| crystal | space group | theory | result |
|---|---|---|---|
| TaFe3Ni12 | P4/mmm | r2SCAN | density of states at the Fermi level with spin-orbit coupling 0.55 per eV per atom; SOC-corrected cohesive energy 4.92 eV atom⁻¹ |
| La5Rh2Bi | I4/mcm | r2SCAN | density of states at the Fermi level with spin-orbit coupling 0.73 per eV per atom |